Q: What does DFT (r2SCAN) give for β-Si3N4/Si(111) interface with In substituted for Si (areal density 0.49 × 10¹⁴ cm⁻²) (remark: includes band bending; an idealized interface; this method failed its lab check)?
A: The electron potential energy step due to the dopant, Si3N4 side minus Si side is 0.17 eV.